First-principles data

r²SCAN+U predicts that Mn2FeO6 [Pc] has a unit cell volume of 168.3 Å³, a number of atoms in the cell of 18 and a volume per atom of 9.350 Å³. PBE predicts that cubic antiperovskite IK3O has a cell volume of 155.5 Å³ and a number of formula units Z of 1. r2SCAN gives CaIn2O6Ti [Pnma] a volume of the conventional unit cell (80 atoms) of 987.2 Å³. r²SCAN+rVV10 gives SbTe2Y3 [Immm] a unit cell volume (12 atoms) of 350.2 Å³ and a volume per atom of 29.18 Å³. PBEsol predicts that V3NbCo2 [P4/mmm] has a cell volume V (6 atoms) of 76.78 Å³ and a volume per atom of 12.80 Å³. r²SCAN+D4 predicts that C18H4F4N4Te4 [P-1] has a unit cell volume (34 atoms) of 477.3 Å³ and a volume per atom of 14.04 Å³. PBEsol gives Mg7Zr2S11 [C2/m] a cell volume V (40 atoms) of 765.2 Å³. rev-vdW-DF2 gives Ac4Br3Ge4IMg4 [Pm] a conventional cell volume of 503.2 Å³ and a number of formula units Z of 1. r2SCAN predicts that Mg2Y3Sn [P-3m1] has a conventional cell volume (Z = 1) of 160.3 Å³. EAM (force field) predicts that PtPd2 [Cmcm] has a cell volume (12 atoms) of 175.8 Å³. vdW-DF predicts that Ge2Mn2O5 [P-3m1] has a unit cell volume (9 atoms) of 114.5 Å³. r2SCAN gives La3CuGeSe7 [P63] a cell volume (Z = 2) of 624.2 Å³.